According to r²SCAN, Cu₂In₃Sn (R3m) has a √⟨v_F²⟩ of 11.82 10⁵ m/s, a plasma frequency ωp along a of 7.56 eV, a Drude plasma frequency for E ∥ b of 7.56 eV and an ωp,c of 7.60 eV.
According to r²SCAN, Ba₃Pb₂BiO₉ (P-1) has a √⟨v_F²⟩ of 8.69 10⁵ m/s.